Zr₅Fe₃ in P4/mmm
functional: r2SCAN
magnetic moment: 0.50 μB per atom

pyrochlore lanthanum hafnate in Fd3̄m
functional: PBEsol
shear modulus: 92 GPa
Young's modulus: 235 GPa

RbAuPo in Pmma
functional: r2SCAN+rVV10
magnetic moment: 0.00 μB per atom

CaMgSc₄S₈ in R3m
functional: r2SCAN
largest longitudinal e: 0.46 C/m²
largest longitudinal d: 9.1 pC/N
largest shear d: 14.7 pC/N
size of hydrostatic d: 0.6 pC/N
largest longitudinal g: 85.2 mV m/N
largest thickness coupling k2: 2.1 %

Y₂CoIr₂Au in C2/m
functional: PBEsol
magnetic moment: 0.25 μB per atom

Ag₂BAsS₄ in Pmn2₁
functional: r2SCAN
mean Bader charge (Ag): 0.45 e
mean Bader charge (B): 1.60 e
mean Bader charge (As): 0.86 e
mean Bader charge (S): -0.84 e

(ZrO₂)₀.₆(SiO₂)₀.₂₇(SrO)₀.₁₃ glass
functional: r2SCAN+rVV10
remark: a learned potential made the glass
harmonic heat capacity (100 K): 0.199 J/(g K)
harmonic heat capacity (150 K): 0.305 J/(g K)
harmonic heat capacity (200 K): 0.387 J/(g K)
harmonic heat capacity (250 K): 0.450 J/(g K)
harmonic heat capacity (300 K): 0.497 J/(g K)
harmonic heat capacity (400 K): 0.561 J/(g K)

platinum diselenide in R3̄m
functional: DD-r2SCANH with spin-orbit coupling
excess of the least direct gap over the band gap by DD-r2SCANH: 0.48 eV